Simulation summary

PBE+D3(BJ) gives a two-dimensional (2D) nanosheet of ordered W0.5Mo0.5O2 [Cm] (2 layers) a cleavage energy of 0.5 J m⁻².
r2SCAN+D3(BJ) predicts that a two-dimensional (2D) nanosheet of red HgI2 (3 layers) has a cleavage energy of 0.2 J m⁻².
LDA gives a sheet of CaHBr [P4/nmm] (3 layers) a cleavage energy of 0.2 J m⁻².
SevenNet-l3i5+D3(BJ) (machine-learned potential) predicts that a two-dimensional (2D) nanosheet of MgSn3O4 [Cm] (2 layers) has a cleavage energy of 0.6 J m⁻².
PET-OMAD-S+D3(BJ) (machine-learned potential) predicts that a sheet of Bi2Te3 [R-3m] (3 layers) has a cleavage energy of 0.7 J m⁻².
PBE+D3(BJ) gives a sheet of TiZrPTe2 [C2/m] (2 layers) a cleavage energy of 0.6 J m⁻².
PBE+D3(BJ) gives a two-dimensional (2D) nanosheet of W2MoS4Se2 [Cm] (2 layers) a cleavage energy of 0.6 J m⁻².
LDA gives a two-dimensional (2D) nanosheet of molybdomenite (PbSeO3) (3 layers) a cleavage energy of 1.2 J m⁻².
MACE-MPA-0+D3(BJ) (machine-learned potential) predicts that a two-dimensional (2D) nanosheet of CdI2-type MgI2 (4 layers) has a cleavage energy of 0.2 J m⁻².
r2SCAN+D3(BJ) predicts that a sheet of WSeTe [P-3m1] (2 layers) has a cleavage energy of 0.5 J m⁻².
r2SCAN+D3(BJ) predicts that a two-dimensional (2D) nanosheet of 10H-PbI2 [P3m1] (3 layers) has a cleavage energy of 0.2 J m⁻².
PET-OMat-S+D3(BJ) (machine-learned potential) predicts that a two-dimensional (2D) nanosheet of BiSbSeTe2 [R3m] (3 layers) has a cleavage energy of 0.4 J m⁻².